ZnGeF6 [P-31c] / PET-MAD-S 1.6 (machine-learned potential) / unit-cell volume: 182.9 Å³ / number of atoms in the cell: 16